Within r2SCAN+rVV10, against HSE06's band edges, Li substituting for Ga in AgGaTeS (Cc, #9) is found to have an acceptor transition level relative to the valence band maximum of 0.06 eV and a depth ΔE of the deepest defect level from the closer of Ec and Ev of 0.79 eV.